Calculated properties

Crystal, Space group, expt., Method, Result
BiMgO2F, P4mm, -, r2SCAN, energy above hull 2 meV/atom; cohesive energy 4.50 eV/atom; density 6.64 g/cm³; formation energy with spin-orbit coupling -2.298 eV/atom
C11H18O4, "P2_1, #4", -, r2SCAN+rVV10, energy above hull 156 meV/atom; cohesive energy 4.52 eV/atom; density 1.34 g/cm³
Ba6Bi2NSb, "P2_1/c, #14", -, r2SCAN+rVV10, energy above hull 126 meV/atom; cohesive energy 3.64 eV/atom; density 5.59 g/cm³; formation energy with spin-orbit coupling -1.032 eV/atom
RbSe2IO8, C2/m, -, r2SCAN, energy above hull 30 meV/atom; cohesive energy 3.25 eV/atom; density 4.09 g/cm³; formation energy with spin-orbit coupling -0.764 eV/atom
ClI2Y2, "C2/m, #12", -, r2SCAN+rVV10, energy above hull 41 meV/atom; cohesive energy 4.18 eV/atom; density 4.55 g/cm³; formation energy with spin-orbit coupling -1.592 eV/atom
Eu2SeI2, R-3m, -, r2SCAN+rVV10, energy above hull 23 meV/atom; cohesive energy 4.11 eV/atom; density 5.80 g/cm³; formation energy with spin-orbit coupling -2.018 eV/atom
C18H13N5, P-1, -, r2SCAN+rVV10, energy above hull 294 meV/atom; cohesive energy 5.25 eV/atom; density 1.39 g/cm³
Rb2Na2ThTe4 (rubidium sodium thorium telluride), "C2/m, #12", -, r2SCAN+rVV10, energy above hull 38 meV/atom; cohesive energy 3.56 eV/atom; density 4.77 g/cm³; formation energy with spin-orbit coupling -1.300 eV/atom
Rb8Bi2Se (rubidium bismuth selenide), "Immm, #71", -, r2SCAN+rVV10, energy above hull 17 meV/atom; cohesive energy 1.99 eV/atom; density 4.02 g/cm³; formation energy with spin-orbit coupling -0.669 eV/atom
RbUCl4, C2/c, -, r2SCAN+U, energy above hull 86 meV/atom; density 3.99 g/cm³
B2Na2O10TeYb2, "P2_1/c, #14", -, r2SCAN, energy above hull 0.0 meV/atom; cohesive energy 5.41 eV/atom; density 5.83 g/cm³; formation energy with spin-orbit coupling -2.519 eV/atom
AcTiO2N, P21, -, r2SCAN, energy above hull 0.0 meV/atom; cohesive energy 6.72 eV/atom; density 8.26 g/cm³; formation energy with spin-orbit coupling -2.976 eV/atom
RbFe2Te3 (rubidium iron telluride), "Cmcm, #63", -, r2SCAN+rVV10, energy above hull 0.0 meV/atom; cohesive energy 3.51 eV/atom; density 5.11 g/cm³; formation energy with spin-orbit coupling -0.469 eV/atom
Cs2MnVS4 (cesium manganese vanadium sulfide), "Fddd, #70", -, r2SCAN+rVV10, energy above hull 16 meV/atom; cohesive energy 4.14 eV/atom; density 3.46 g/cm³
Rb2Cr2O7, P-1, density 3.125 g/cm³ (triclinic), r2SCAN, energy above hull 0.0 meV/atom; cohesive energy 4.61 eV/atom; density 3.28 g/cm³
Cs2H2SeTe, "Pm, #6", -, r2SCAN+rVV10, energy above hull 61 meV/atom; cohesive energy 2.66 eV/atom; density 3.75 g/cm³; formation energy with spin-orbit coupling -0.751 eV/atom